Simulation summary

Q: What does HISS give for a (0 1 0)-oriented surface of Pb5CdS6 (space group C2/m, No. 12) (18.5 Å slab)?
A: The calculated band gap is 1.36 eV.